Calculated properties

When Al2 O6 Te1 (#136) is calculated with r2SCAN, Reuss's bound at 300 K, the bulk modulus (Reuss bound) at 300 K calculated with r²SCAN is 216.0 GPa.
When Al2 Fe1 Pu1 (#63) is calculated with r2SCAN, Reuss's bound at 300 K, the bulk modulus (Reuss bound) at 300 K calculated with r²SCAN is 83.3 GPa.